Computed values

Q: What does r2SCAN with HSE06 band edges give for Li on Sr's site in Sr7Hf(BO3)6 [R-3] (site 18f at 0.04 0.46 0.32) (remark: further charges may be stable)?
A: The unpaired electrons (charge 0) is 1 and the unpaired electrons (charge -1) is 0.00.

Q: What does r2SCAN with HSE06 band edges give for a beryllium dopant on a boron site in Ba7Zr(BO3)6 [R-3]?
A: The unpaired electrons (charge +1) is 0.00, the unpaired electrons (charge 0) is 1 and the unpaired electrons (charge -1) is 0.00.

Task: estimate the r2SCAN with HSE06 band edges result for interstitial N in Ge3N4 [P31c] (remark: further charges may be stable).
Answer: unpaired electrons (charge +3) 0.00, unpaired electrons (charge +1) 2, unpaired electrons (charge -1) 0.00 and unpaired electrons (charge -3) 0.00

Q: What does r2SCAN with HSE06 band edges give for gallium on the magnesium site in CuMg2GaSe4 [I-42m] (remark: further charges may be stable)?
A: The unpaired electrons (charge +1) is 0.00 and the unpaired electrons (charge 0) is 1.